Calculated properties

Within r²SCAN, ThCd2SiP4 (space group I-42m, no. 121) is found to have a bulk modulus of 78 GPa.